Computed values

SevenNet-l3i5 (machine-learned potential) predicts that Ti4CP2 (space group P-62m) has a cell volume V (21 atoms) of 287.6 Å³.

PET-OMAD-S+D3(BJ) (machine-learned potential) predicts that TiSn2S6 (space group C2/m) has a unit cell volume (18 atoms) of 355.9 Å³.